Compound, Space group, Method, Cell volume [Å³], Number of atoms in the cell
TiIr2Ge, Fm-3m, DFT (PBEsol), 231.9, 16